First-principles data

[SG4] Nb8NiRu3 (C2/m): cell volume (Z = 2) = 384.8 Å³, volume per atom = 16.03 Å³
[PET-OMat-S (machine-learned potential)] AuGaAlP3 (P3m1): volume of the unit cell (Z = 1) = 126.7 Å³, volume per atom = 21.12 Å³
[HSE06 hybrid DFT] Al4BNP4 (R3m): cell volume V (hexagonal axes) = 494.3 Å³, number of atoms in the cell = 30
[GGA-PBEsol] NaNiSe2 (C2/c): unit cell volume = 330.5 Å³, number of atoms in the cell = 16